DFT results

W2GeSiO8 (Pmmm) was studied in PET-OMAD-S (machine-learned potential), where its conventional cell volume equals 120.9 Å³ and its number of formula units Z equals 1. MgHgSi2As4 (Aem2) was studied in PET-OMAD-S (machine-learned potential), where its volume of the unit cell (32 atoms) equals 757.6 Å³. Within r2SCAN+SOC, F2 Se1 Sr2 (I4/mmm, #139) is found to have a cell volume of 206.1 Å³ and a number of formula units Z of 2. Na3Li(SO4)2·6H2O (R3c, #161) was studied in PBE0, where its unit cell volume (hexagonal axes) equals 1878 Å³, its number of formula units Z equals 6 and its volume per atom equals 9.780 Å³.